Simulation summary

r²SCAN+rVV10 with HSE06 band edges gives a vertical HfNI/MoSe2 heterostructure of monolayers (remark: this method failed a lab check: barrier for holes) a valence band offset of MoSe2 with respect to HfNI of -0.379 eV.

r²SCAN predicts that hexagonal SrPd3Ag2 (P6/mmm) has a σ_abs/V for a small spherical nanoparticle in water at λ = 400–700 nm of 21 μm²/μm³ and a σ_abs/V for a small spherical nanoparticle in water at λ = 700–1350 nm of 5.0 μm²/μm³.

r²SCAN predicts that a (001) slab of orthorhombic gallium arsenate (C2221) (terminated by half a layer of Ga, with O beneath, from the bulk band edges) has a surface EA of 4.75 eV.

r²SCAN predicts that monoclinic Na3AsF6 (P21/c) has an arsenic 4s occupation number per atom of 1.8, a centre of gravity of the occupied As 4s states with respect to the top of the valence band of -7.19 eV, an arsenic 4p occupation number per atom of 1.2, a centre of gravity of the occupied As 4p states with respect to the top of the valence band of -5.48 eV, a fluorine 2p occupation number per atom of 5.7 and a centre of gravity of the occupied F 2p states with respect to the top of the valence band of -3.61 eV.